DFT results

In4AlP4As (I-4m2) by r2SCAN meta-GGA -> volume of the conventional unit cell 501.3 Å³, number of formula units Z 2
ZrNiSi3 (Cmmm) by r2SCAN meta-GGA -> volume of the conventional unit cell (20 atoms) 298.9 Å³, volume per atom 14.95 Å³
NbRh (P4/mmm) by DFT (PBEsol) -> volume of the conventional unit cell 30.60 Å³, number of atoms in the cell 2
CuB6TeSe (Aea2) by r2SCAN meta-GGA -> volume of the conventional unit cell (Z = 8) 997.9 Å³
KYAg10 (P6/mmm) by DFT (PBEsol) -> volume of the conventional unit cell 242.5 Å³, number of atoms in the cell 12
NaBeP (P-6m2) by r2SCAN meta-GGA -> volume of the conventional unit cell 52.02 Å³, number of atoms in the cell 3
K5Se3 (I4/m) by r2SCAN+rVV10 -> volume of the conventional unit cell (Z = 4) 982.4 Å³
BaCa2PAs (P4mm) by DFT (PBEsol) -> volume of the conventional unit cell 176.5 Å³, number of formula units Z 1
Ba2FeNbO6 (P4/mmm) by r2SCAN+rVV10 (remark: not the ground state) -> volume of the conventional unit cell (10 atoms) 133.1 Å³
FePd7 (I4/mmm) by r2SCAN meta-GGA -> volume of the conventional unit cell 235.0 Å³, number of atoms in the cell 16, volume per atom 14.69 Å³
CsRbPb2I6 (P4/mmm) by PET-OMAD-S (machine-learned potential) -> volume of the conventional unit cell (10 atoms) 485.7 Å³
D1a WNi4 by PET-OMat-S (machine-learned potential) -> volume of the conventional unit cell 116.7 Å³, number of atoms in the cell 10
FrBCl4 (Pmn21) by r2SCAN+rVV10 -> volume of the conventional unit cell (Z = 2) 371.3 Å³
chalcopyrite CuGaSe2 (I-42d) by DFT (PBEsol) -> volume of the conventional unit cell 347.4 Å³, number of atoms in the cell 16
IrRh (Pmmn) by BEEF-vdW -> volume of the conventional unit cell 57.73 Å³, number of formula units Z 2, volume per atom 14.43 Å³
PtB (Cmcm) by DFT-LDA -> volume of the conventional unit cell 84.08 Å³, number of atoms in the cell 8, volume per atom 10.51 Å³